Calculated properties

1. InRuO4 (space group P2/c), temperature: 1600: PET-OMat, by classical dynamics at 300 K linear thermal expansion at 300 K in dynamics under a universal potential 8.8 10⁻⁶/K
2. Zn3Au2Ba (space group C2/m), temperature: 1200: PET-MAD, by classical dynamics at 300 K linear thermal expansion at 300 K in dynamics under a universal potential 20.2 10⁻⁶/K